Calculated properties

| Crystal | Symmetry | Theory | Lowest optical phonon at the zone centre (negative if imaginary) [cm⁻¹] |
|---|---|---|---|
| Nb2Pd7 | C2/m | PET-OMat-S (machine-learned potential) | -108.9 |